Within r2SCAN+rVV10, P-3m1 Nd2O3(0001) on P63/mmc MoSe2(0001) is found to have a work of separation W_sep of 0.370 J/m2, a minimum atom–atom distance between film and substrate of 3.11 Å and an interface dipole (ID) of 0.0185 eV. LaIn(AsO4)2 (space group I-4) (at 600 K) was studied in r²SCAN, where its lattice thermal conductivity along the a axis within a single 100 nm grain equals 1.4 W/(m K), its lattice thermal conductivity along the b axis within a single 100 nm grain equals 1.4 W/(m K) and its c-axis lattice thermal conductivity of a single 100 nm grain equals 0.96 W/(m K). Within r²SCAN, Hf3 Sc1 Zr2 (space group P-62m) is found to have a Drude plasma energy ħΩ_p of 3.19 eV, a Fermi velocity vF (rms) of 3.82 ×10⁵ m/s, a product of resistivity and mean free path of 20.2 ×10⁻¹⁶ Ω m², a lowest plasma frequency ωp of 2.86 eV, a maximum plasma frequency of 3.34 eV and a figure of merit ρλ along the optimal transport axis of 19.3 ×10⁻¹⁶ Ω m². C18H15AgN4O4 (space group P-1) was studied in r2SCAN+rVV10, where its elastic modulus c24 equals -1.0 GPa, its elastic modulus c25 equals 6.2 GPa, its elastic modulus c26 equals -2.4 GPa, its elastic modulus c34 equals -3.2 GPa, its elastic modulus c35 equals 5.3 GPa and its elastic modulus c36 equals -0.7 GPa. The neutral aluminum vacancy in Al1 Co3 Mn2 (space group Cmmm) (Al-rich) was studied in r²SCAN (remark: ends as Co on Al's site beside a vacancy of Co), where its ΔEf equals 2.77 eV. Within MACE-MPA-0 (machine-learned potential), As1 In2 (space group P63/mmc) is found to have a volume per atom of 24.5 Å^3/atom. ordered Zr0.5Ti0.5Sb (space group P21) was studied in N12-SX, where its electronic DOS in a window of about ±0.2 eV centered on the Fermi energy equals 0.383 states/eV per atom. At1 Cs1 F1 (space group I4/mmm) was studied in r2SCAN+rVV10, where its ΔHf equals -1.94 eV per atom. Within HSE06+SOC, Bi1 Si1 Te3 (space group R-3) is found to have a smallest eigenvalue of the electron effective-mass tensor of 0.10 m₀, a maximum electron effective mass m*e,max over all directions of 0.68 m₀, an electron density-of-states effective mass of 0.16 m₀, an effective DOS Nc (T = 300 K) of 1.6e+18 cm⁻³, a mh* of 0.36 m₀ and an effective mass of holes mh along the lowest-mass direction of 0.31 m₀. InAs(110) (F-43m) deposited on SrN6(011) (Fddd) was studied in r2SCAN+rVV10, where its work of separation W_sep equals 0.565 J/m2, its minimum atom–atom distance between film and substrate equals 2.37 Å and its interface dipole (ID) equals 0.303 eV. B1 Li1 Si2 (space group P42/nmc) was studied in r2SCAN+SOC, where its undoped thermopower S at 900 K with relaxation time inversely proportional to the DOS equals 688 uV/K. Within DD-r2SCANH, MgHg2Zn3Te6 (space group Pmm2) is found to have a calculated lowest direct band-gap energy E_dir of 1.499 eV.